Simulation summary

## InBSbAs [Pmm2, no. 25]
r2SCAN results
volume of the unit cell (Z = 3): 277.4 Å³

## TaRu₃B [Pm3̄m, no. 221]
r2SCAN+rVV10 results
volume of the unit cell (Z = 1): 66.09 Å³

## PbSnSe₂ [R3m, no. 160]
HSE06 results
volume of the unit cell (hexagonal axes, 12 atoms): 355.1 Å³

## InAlSb₂ [Cmmm, no. 65]
PBEsol results
volume of the unit cell: 206.3 Å³
number of formula units Z: 2

## HfIrAu₂ [P4/mmm, no. 123]
vdW-DF3-opt2 results
volume of the unit cell (Z = 1): 67.78 Å³
volume per atom: 16.94 Å³

## TiMoTe₄ [Pmn2₁, no. 31]
rev-vdW-DF2 results
volume of the unit cell: 315.7 Å³
number of atoms in the cell: 12

## Ba₂CeAcSe₄ [P2/m, no. 10]
r2SCAN+rVV10 results
volume of the unit cell (Z = 1): 257.2 Å³

## V₂SbTe₂ [P6₃/mmc, no. 194]
rev-vdW-DF2 results
volume of the unit cell (10 atoms): 233.1 Å³
volume per atom: 23.31 Å³

## La₂Ir₃ZnAs₄ [P4̄m2, no. 115]
r2SCAN results
volume of the unit cell: 190.6 Å³
number of formula units Z: 1
volume per atom: 19.06 Å³

## ZrAg₂ [I4/mmm, no. 139]
r2SCAN+SOC results
volume of the unit cell: 113.0 Å³
number of atoms in the cell: 6

## PbCdSe₂ [R3̄m, no. 166]
r2SCAN results
volume of the unit cell (hexagonal axes, 12 atoms): 313.2 Å³

## YNi2Ge2 [I4/mmm]
vdW-DF-cx results
volume of the unit cell: 158.3 Å³
number of atoms in the cell: 10
volume per atom: 15.83 Å³